First-principles data

| crystal | space group | system | theory | result |
|---|---|---|---|---|
| hexagonal CaB2C6 | P6/mmm, No. 191 | temperature: 300 | r2SCAN+rVV10 | relative weight of four-phonon processes in the scattering of heat-conducting phonons at 300 K (r2SCAN Boltzmann transport) 5.9 %; phonon MFP at 50% of cumulative κL at 300 K from the Boltzmann transport equation with r2SCAN 48.5 nm; isotope effect P = κ_pure/κ_nat − 1 on the lattice thermal conductivity at 300 K in vdW-corrected r2SCAN 10.65 % |
| RuBeGe | I4mm | temperature: 300 | DFT-r2SCAN | relative weight of four-phonon processes in the scattering of heat-conducting phonons at 300 K (r2SCAN Boltzmann transport) 8.0 %; phonon MFP at 50% of cumulative κL at 300 K from the Boltzmann transport equation with r2SCAN 57.5 nm; r2SCAN gain in phonon thermal conductivity at 300 K with all elements monoisotopic 16.2 % |